DFT-r2SCAN gives the (1-21) surface of Hg8Bi [P-1] a work function of 4.19 eV.
DFT-r2SCAN gives the (001) surface of LiMg2Ga4 [I4/mmm] a work function of 4.58 eV.
DFT-r2SCAN gives the orthorhombic Hf3NPt(023) surface [Cmcm] a work function of 4.04 eV.
DFT-r2SCAN predicts that the (010) surface of Ta2P [Pnnm] (ending in Ta over TaP) has a work function of 4.55 eV.
DFT-r2SCAN predicts that the orthorhombic AuCaSi(001) surface [Imm2] (terminated by half a layer of Ca over Ca and 2 Si) has a work function of 2.55 eV.
DFT-r2SCAN gives the orthorhombic BN3Zr4(111) surface [Cmcm] a work function of 2.67 eV.
DFT-r2SCAN gives the rock-salt InP(210) surface a work function of 4.66 eV. Experimentally, InP (zincblende, F-43m) has a work function of 4.65 eV (5e+15 carriers per cm³, 300 K, n-type, photoemission).
DFT-r2SCAN predicts that the tetragonal Ru2SiW(110) surface [P4/mmm] (8.1 Å slab) has a work function of 4.69 eV.
DFT-r2SCAN gives the cubic Fe4PtW(100) surface [F-43m] (terminated by Pt over 2 Fe) a work function of 4.77 eV.
DFT-r2SCAN gives the (101) surface of LiIrSn4 [I4/mcm] (ending in half a plane of Li over Sn) a work function of 3.77 eV.
rVV10 predicts that a two-dimensional (2D) nanosheet of monoclinic SSe2TeZr2 [Cm] (thickness of 2 layers) (remark: doubtful) has a work function of 5.21 eV.
DFT-r2SCAN predicts that the rhombohedral Mg17Y2(0001) surface [R-3m] (terminated by 3 Mg over 3 Mg and 3 Mg) has a work function of 3.81 eV.
DFT-r2SCAN predicts that the (101) surface of Sc7Pt2S2 [C2/m] has a work function of 3.55 eV.
DFT-PBEsol predicts that the (11-21) surface of ThRu3Si2 [P6/mmm] has a work function of 4.51 eV.
DFT-r2SCAN predicts that the tetragonal Al2HfMn4Nb(112) surface [P4/mmm] has a work function of 4.22 eV.
mBEEF predicts that the hexagonal Al3Ge2La3Rh(10-10) surface [P-62m] (18.7 Å slab) has a work function of 2.74 eV.